Formula, Space group, Method, Remark, Result, measured
orthorhombic SrLaPtAu, "Amm2, No. 38", r²SCAN, -, energy above hull 72 meV/atom; cohesive energy 4.68 eV/atom; states at Fermi level 0.72 per eV per atom; unenhanced Sommerfeld coefficient 6.84 mJ/(mol K²); density 9.51 g/cm³; formation energy with spin-orbit coupling -0.957 eV/atom, -
tetragonal AmOCl, "P4/nmm, No. 129", r²SCAN, -, energy above hull 0.0 meV/atom; cohesive energy 5.11 eV/atom; states at Fermi level 0.33 per eV per atom; unenhanced Sommerfeld coefficient 2.37 mJ/(mol K²); density 8.93 g/cm³; formation energy with spin-orbit coupling -3.025 eV/atom, "density 8.96 g/cm³ (tetragonal, 298 K), formation enthalpy -227.6 kcal/mol (298 K)"
cubic Ti3SnC, "Pm-3m, No. 221", PBEsol+DMFT, -, electronic heat capacity coefficient γ 12.860 mJ/(mol K²), -
AgInTe2, P-4m2, PET-OMAD-S (machine-learned potential), -, lowest optical phonon at the zone centre (negative if imaginary) 34.53 cm⁻¹; mean linear thermal expansion coefficient at 300 K 11.87 10⁻⁶/K; mean Grüneisen parameter at 300 K 1.168; heat capacity at constant pressure at 300 K 98.52 J/(mol K); entropy at 298.15 K 189.12 J/(mol K), "AgInTe2 (chalcopyrite, I-42d): linear thermal expansion coefficient 4.3 10⁻⁶/K (polycrystal)"
BaS4O13, C2/c, r²SCAN, -, isochoric heat capacity (50 K) 81 J/(mol K); isochoric heat capacity (100 K) 146 J/(mol K); isochoric heat capacity (200 K) 230 J/(mol K); isochoric heat capacity (298 K) 288 J/(mol K); isochoric heat capacity (600 K) 378 J/(mol K); isochoric heat capacity (1000 K) 418 J/(mol K), -
VPdAsO, P4/nmm, r²SCAN, -, energy above hull 412 meV/atom; cohesive energy 4.58 eV/atom; states at Fermi level 0.67 per eV per atom; unenhanced Sommerfeld coefficient 6.32 mJ/(mol K²); density 6.87 g/cm³, -
cubic BaAu4Sn12, "Im-3, No. 204", r²SCAN, -, energy above hull 0.0 meV/atom; cohesive energy 3.46 eV/atom; states at Fermi level 0.33 per eV per atom; unenhanced Sommerfeld coefficient 13.1 mJ/(mol K²); density 8.64 g/cm³; formation energy with spin-orbit coupling -0.243 eV/atom, -
tetragonal SrRhGa5, "P4/mmm, No. 123", r²SCAN, -, energy above hull 145 meV/atom; cohesive energy 3.47 eV/atom; states at Fermi level 0.29 per eV per atom; unenhanced Sommerfeld coefficient 4.76 mJ/(mol K²); density 6.57 g/cm³, -
cubic ScPdPtGa, "F-43m, No. 216", r²SCAN, -, energy above hull 36 meV/atom; cohesive energy 5.15 eV/atom; states at Fermi level 0.45 per eV per atom; unenhanced Sommerfeld coefficient 4.24 mJ/(mol K²); density 10.82 g/cm³; formation energy with spin-orbit coupling -0.966 eV/atom, -
Mg8Ir2In, Cm, r²SCAN, -, energy above hull 84 meV/atom; cohesive energy 2.97 eV/atom; states at Fermi level 0.36 per eV per atom; unenhanced Sommerfeld coefficient 9.2 mJ/(mol K²); density 5.42 g/cm³; formation energy with spin-orbit coupling -0.198 eV/atom, -
tetragonal Sr2LaZn, "P4mm, No. 99", r²SCAN, -, energy above hull 57 meV/atom; cohesive energy 2.36 eV/atom; states at Fermi level 0.42 per eV per atom; unenhanced Sommerfeld coefficient 3.96 mJ/(mol K²); density 4.01 g/cm³, -
melt-quenched amorphous Al0.63Si0.32Ti0.05O1.685, -, r2SCAN+rVV10, a learned potential made the glass, vibrational entropy at 300 K 1.65 k_B per atom; zero-point energy 95.0 meV/atom, -